Computed values

Formula & Symmetry & Functional & Result & experimental value \\
\hline
I6 Rb5 Tl1 & C2/m & r2SCAN+rVV10 shifted to the HSE06 gap & refractive index extrapolated to infinite wavelength 1.80; ε∞ 3.23; RI at 589 nm 1.85; static electronic birefringence 0.001; birefringence at 589 nm 0.001; Abbe number 21 & - \\
Br6 Cs2 In1 La1 & P21/c & r2SCAN+rVV10 shifted to the HSE06 gap & refractive index extrapolated to infinite wavelength 1.86; ε∞ 3.45; RI at 589 nm 1.92; static electronic birefringence 0.028; birefringence at 589 nm 0.032; Abbe number 17 & - \\
PbNpBO6 & C2 & r2SCAN shifted to the HSE06 gap & refractive index extrapolated to infinite wavelength 2.30; ε∞ 5.28; RI at 589 nm 2.57; static electronic birefringence 0.280; birefringence at 589 nm 0.484; direct absorption edge (α = 1 μm⁻¹) 2.19 eV & - \\
Ag1 B1 O8 S2 & P4/ncc & r2SCAN shifted to the HSE06 gap & refractive index extrapolated to infinite wavelength 1.67; ε∞ 2.77; RI at 589 nm 1.68; static electronic birefringence 0.020; birefringence at 589 nm 0.020; Abbe number 79 & - \\
CdZnF4 & I41/a & r2SCAN shifted to the HSE06 gap & refractive index extrapolated to infinite wavelength 1.55; ε∞ 2.39; RI at 589 nm 1.56; static electronic birefringence 0.005; birefringence at 589 nm 0.005; Abbe number 73 & - \\
F6 Pd2 Sr1 & C2/m & r2SCAN+rVV10 shifted to the HSE06 gap & refractive index extrapolated to infinite wavelength 1.81; ε∞ 3.28; RI at 589 nm 1.95; static electronic birefringence 0.489; birefringence at 589 nm 0.713; direct absorption edge (α = 1 μm⁻¹) 2.77 eV & - \\
Ga2 S3 & Cmc21 & r2SCAN+rVV10 shifted to the HSE06 gap & refractive index extrapolated to infinite wavelength 2.56; ε∞ 6.58; RI at 589 nm 2.73; static electronic birefringence 0.157; birefringence at 589 nm 0.173; direct absorption edge (α = 1 μm⁻¹) 2.79 eV & Ga2 S3 (β, monoclinic, Cc): size of the birefringence = 0.0239 (single crystal); Ga2 S3 (γ, F-43m): electronic permittivity = 5.8 (298 K, infrared reflectivity) \\
O3 Si1 Zn1 & Ibam & r2SCAN shifted to the HSE06 gap & refractive index extrapolated to infinite wavelength 1.63; ε∞ 2.65; RI at 589 nm 1.64; static electronic birefringence 0.061; birefringence at 589 nm 0.063; Abbe number 66 & O3 Si1 Zn1 (amorphous): refractive index = 1.65 (at 589 nm) \\
O8 P2 Rb3 Sc1 & P-3m1 & r2SCAN shifted to the HSE06 gap & refractive index extrapolated to infinite wavelength 1.64; ε∞ 2.69; RI at 589 nm 1.66; static electronic birefringence 0.020; birefringence at 589 nm 0.021; Abbe number 61 & - \\
RaLa2H8 & Immm & r2SCAN shifted to the HSE06 gap & refractive index extrapolated to infinite wavelength 2.36; ε∞ 5.58; RI at 589 nm 2.56; static electronic birefringence 0.086; birefringence at 589 nm 0.166; direct absorption edge (α = 1 μm⁻¹) 2.93 eV & - \\
C6H8CaN2O8S2 & P-1 & r2SCAN+rVV10 shifted to the HSE06 gap & refractive index extrapolated to infinite wavelength 1.84; ε∞ 3.37; RI at 589 nm 1.91; static electronic birefringence 0.469; birefringence at 589 nm 0.580; Abbe number 13 & - \\
Au3 Cs2 Rb1 & P4/mmm & r2SCAN shifted to the HSE06 gap + SOC & refractive index extrapolated to infinite wavelength 2.52; ε∞ 6.34; RI at 589 nm 3.14; static electronic birefringence 0.033; birefringence at 589 nm 0.079; direct absorption edge (α = 1 μm⁻¹) 1.54 eV & - \\
Au1 Ga2 Li1 S4 & I-4 & r2SCAN shifted to the HSE06 gap & refractive index extrapolated to infinite wavelength 2.43; ε∞ 5.92; RI at 589 nm 2.60; static electronic birefringence 0.047; birefringence at 589 nm 0.057; direct absorption edge (α = 1 μm⁻¹) 2.60 eV & - \\
N2 O1 Sr1 W1 & Pmc21 & r2SCAN shifted to the HSE06 gap & refractive index extrapolated to infinite wavelength 2.90; ε∞ 8.40; RI at 589 nm 3.40; static electronic birefringence 0.707; birefringence at 589 nm 1.345; direct absorption edge (α = 1 μm⁻¹) 2.18 eV & - \\
B2 O6 Sr1 Zr1 & R-3 & r2SCAN shifted to the HSE06 gap & refractive index extrapolated to infinite wavelength 1.75; ε∞ 3.08; RI at 589 nm 1.78; static electronic birefringence 0.075; birefringence at 589 nm 0.079; Abbe number 52 & - \\
F1 Ho1 O4 S1 & Pnma & r2SCAN shifted to the HSE06 gap & refractive index extrapolated to infinite wavelength 1.63; ε∞ 2.65; RI at 589 nm 1.64; static electronic birefringence 0.029; birefringence at 589 nm 0.030; Abbe number 79 & - \\
Cl1 Cr1 Te1 & P3m1 & r2SCAN+rVV10 shifted to the HSE06 gap & refractive index extrapolated to infinite wavelength 2.83; ε∞ 8.01; RI at 589 nm 3.56; static electronic birefringence 0.371; birefringence at 589 nm 0.660; direct absorption edge (α = 1 μm⁻¹) 2.20 eV & - \\
ordered Mg0.2Zn0.8Te & P3m1 & r2SCAN+rVV10 shifted to the HSE06 gap & refractive index extrapolated to infinite wavelength 2.62; ε∞ 6.87; RI at 589 nm 2.86; static electronic birefringence 0.009; birefringence at 589 nm 0.005; direct absorption edge (α = 1 μm⁻¹) 2.43 eV & - \\
C15H12F2N4O & P-1 & r2SCAN+rVV10 shifted to the HSE06 gap & refractive index extrapolated to infinite wavelength 1.87; ε∞ 3.50; RI at 589 nm 1.97; static electronic birefringence 0.609; birefringence at 589 nm 0.766; Abbe number 9.9 & - \\
AgBiBr4 & P2/m & r2SCAN shifted to the HSE06 gap + SOC & refractive index extrapolated to infinite wavelength 2.30; ε∞ 5.30; RI at 589 nm 2.51; static electronic birefringence 0.115; birefringence at 589 nm 0.203; direct absorption edge (α = 1 μm⁻¹) 1.93 eV & - \\
Al4 Ba1 Eu1 O8 & P-31m & r2SCAN shifted to the HSE06 gap & refractive index extrapolated to infinite wavelength 1.70; ε∞ 2.87; RI at 589 nm 1.72; static electronic birefringence 0.003; birefringence at 589 nm 0.005; direct absorption edge (α = 1 μm⁻¹) 3.25 eV & - \\
Hf1 I6 Na2 & R-3 & r2SCAN+rVV10 shifted to the HSE06 gap & refractive index extrapolated to infinite wavelength 2.11; ε∞ 4.44; RI at 589 nm 2.24; static electronic birefringence 0.018; birefringence at 589 nm 0.032; Abbe number 9.7 & - \\
Sr2GdSbO6 & P21/c & r2SCAN shifted to the HSE06 gap & refractive index extrapolated to infinite wavelength 1.89; ε∞ 3.58; RI at 589 nm 1.92; static electronic birefringence 0.011; birefringence at 589 nm 0.011; Abbe number 45 & - \\
ordered Rb0.6Na0.4I0.6Cl0.4 & I4/mmm & r2SCAN shifted to the HSE06 gap + SOC & refractive index extrapolated to infinite wavelength 1.66; ε∞ 2.74; RI at 589 nm 1.69; static electronic birefringence 0.006; birefringence at 589 nm 0.006; Abbe number 28 & - \\
RbAlSiO4 & Pna21 & r2SCAN shifted to the HSE06 gap & refractive index extrapolated to infinite wavelength 1.53; ε∞ 2.36; RI at 589 nm 1.54; static electronic birefringence 0.005; birefringence at 589 nm 0.005; Abbe number 76 & refractive index = 1.526 (at 589 nm, along c) \\
Li4 Pa3 S8 & C2 & r2SCAN shifted to the HSE06 gap & refractive index extrapolated to infinite wavelength 2.22; ε∞ 4.92; RI at 589 nm 2.46; static electronic birefringence 0.199; birefringence at 589 nm 0.451; direct absorption edge (α = 1 μm⁻¹) 1.98 eV & - \\
Gd1 H1 Po1 & P-6m2 & r2SCAN shifted to the HSE06 gap & refractive index extrapolated to infinite wavelength 3.21; ε∞ 10.3; RI at 589 nm 3.85; static electronic birefringence 0.223; birefringence at 589 nm 0.283; direct absorption edge (α = 1 μm⁻¹) 2.21 eV & - \\
Mg2 O7 P1 V1 & Cm & r2SCAN shifted to the HSE06 gap & refractive index extrapolated to infinite wavelength 1.84; ε∞ 3.40; RI at 589 nm 1.89; static electronic birefringence 0.057; birefringence at 589 nm 0.059; Abbe number 27 & - \\
Lu2 Mo4 O15 & P21/c & r2SCAN shifted to the HSE06 gap & refractive index extrapolated to infinite wavelength 2.01; ε∞ 4.02; RI at 589 nm 2.06; static electronic birefringence 0.064; birefringence at 589 nm 0.068; Abbe number 26 & - \\
Na2RuF6 & P42/mnm & r2SCAN shifted to the HSE06 gap & refractive index extrapolated to infinite wavelength 1.52; ε∞ 2.30; RI at 589 nm 1.53; static electronic birefringence 0.018; birefringence at 589 nm 0.020; direct absorption edge (α = 1 μm⁻¹) 3.49 eV & - \\
C7H15NaO7Te & P21 & r2SCAN+rVV10 shifted to the HSE06 gap & refractive index extrapolated to infinite wavelength 1.72; ε∞ 2.96; RI at 589 nm 1.76; static electronic birefringence 0.054; birefringence at 589 nm 0.056; Abbe number 27 & - \\
Zn2PI & I-42d & r2SCAN+rVV10 shifted to the HSE06 gap & refractive index extrapolated to infinite wavelength 2.52; ε∞ 6.38; RI at 589 nm 2.70; static electronic birefringence 0.021; birefringence at 589 nm 0.028; Abbe number 11 & - \\